Ag2RbCl3 in Immm; r2SCAN; cell volume V: 320.8 Å³; number of atoms in the cell: 12
C4Br2F6Te in C2/c; SevenNet-0+D3(BJ) (machine-learned potential); cell volume V: 938.4 Å³; number of atoms in the cell: 52; volume per atom: 18.05 Å³
AlFeSrSe4 in P4/nbm; rSCAN; cell volume V: 378.9 Å³; number of formula units Z: 2; volume per atom: 27.06 Å³
IrCu3 in Fm-3m; PET-OMat-S (machine-learned potential); cell volume V: 202.7 Å³; number of atoms in the cell: 16
Pt2HfS2Se4 in Cm; PET-OMat-S+D3(BJ) (machine-learned potential); cell volume V: 375.9 Å³; number of formula units Z: 2; volume per atom: 20.88 Å³
Sr2ZrMnO6 in P4/mmm; PBE (remark: not the ground state); cell volume V (10 atoms): 130.6 Å³
MgHgCd3Se5 in Cm; PET-OMat-S (machine-learned potential); cell volume V (40 atoms): 1178 Å³
Zr3RuW2Si3 in Amm2; PET-OMat-S (machine-learned potential); cell volume V (18 atoms): 298.3 Å³
Ni3Zr in Pmmn; r2SCAN; cell volume V: 103.6 Å³; number of formula units Z: 2
Cu3Sn in P63/mmc; MACE-MPA-0 (machine-learned potential); cell volume V: 116.0 Å³; number of formula units Z: 2; volume per atom: 14.50 Å³
CuCo2 in I4/mcm; EAM (force field); cell volume V: 145.1 Å³; number of atoms in the cell: 12
Y16VRh15 in Fm-3m; r2SCAN; cell volume V: 2574 Å³; number of atoms in the cell: 128; volume per atom: 20.11 Å³